Calculated properties

PBE run on HgAl2S4 [P-42m] finished: volume of the unit cell = 162.6 Å³, number of atoms in the cell = 7